DFT results

Task: estimate the r2SCAN meta-GGA result for CePd₂In₈ (C2/m, No. 12).
Answer: conventional cell volume (22 atoms) 509.9 Å³

Q: What does DFT (PBE) give for Cs₂CuInI₆ (Fm3̄m, No. 225)?
A: The cell volume (Z = 4) is 1636 Å³.

Q: What does MACE-MPA-0 (machine-learned potential) give for HfAu₄ (I4/m, No. 87)?
A: The unit cell volume is 181.7 Å³ and the number of atoms in the cell is 10.

Task: estimate the r²SCAN+rVV10 result for Fr₂US₃ (C2/m, No. 12).
Answer: volume of the unit cell (24 atoms) 810.5 Å³ and volume per atom 33.77 Å³

Q: What does DFT-LDA give for epsilon-FeSi (P2₁3, No. 198)?
A: The volume of the conventional unit cell is 83.98 Å³ and the number of formula units Z is 4.

Task: estimate the rev-vdW-DF2 result for NbSi5C3Ge3 (P3m1).
Answer: cell volume V 177.3 Å³ and number of formula units Z 1

Q: What does SevenNet-0 (machine-learned potential) give for Mo₁₀CuAgAl₄ (I4̄2m, No. 121)?
A: The unit cell volume (32 atoms) is 494.9 Å³ and the volume per atom is 15.47 Å³.

Task: estimate the CHGNet 0.3.0 (machine-learned potential) result for MgCrO₃ (Pm3̄m, No. 221).
Answer: volume of the conventional unit cell 53.32 Å³, number of atoms in the cell 5 and volume per atom 10.66 Å³

Q: What does PET-OMAD-S (machine-learned potential) give for ordered Sn₀.₁Si₀.₄Ge₀.₅ (I4̄m2, No. 119)?
A: The volume of the unit cell (20 atoms) is 450.4 Å³.

Q: What does DFT (PBEsol) give for In₂BN₃ (Cmc2₁, No. 36)?
A: The cell volume is 272.0 Å³ and the number of formula units Z is 4.

Q: What does r²SCAN+rVV10 give for Mn₂CrHf₂N₅ (R3̄m, No. 166)?
A: The conventional cell volume (hexagonal axes, 30 atoms) is 344.4 Å³.

Task: estimate the SOGGA result for Al2Se3 (Imm2).
Answer: cell volume V (10 atoms) 241.6 Å³ and volume per atom 24.16 Å³